Crystal & Space group & Case & Functional & Remark & Result \\
\hline
BaAgGa2 & R-3m & - & r2SCAN meta-GGA & - & colour CIELAB (L*) 72; colour CIELAB (a*) 2; colour CIELAB (b*) 4; colour CIELAB (C*) 4 \\
chalcopyrite MgSiAs2 & I-42d & -3% biaxial strain in the (001) plane & DFT-LDA & without LO-TO splitting & top optical phonon 400 cm⁻¹ \\